Ag3P11 (space group Cm, no. 8), at 600 K by r²SCAN => frequency at 50% cumulative lattice thermal conductivity for 100 nm grains 37 cm-1, frequency at 90% cumulative lattice thermal conductivity for 100 nm grains 184 cm-1
KHf2(PO4)3 (space group R-3c, no. 167), at 300 K by r²SCAN => frequency at 50% cumulative lattice thermal conductivity for 100 nm grains 68 cm-1, frequency at 90% cumulative lattice thermal conductivity for 100 nm grains 213 cm-1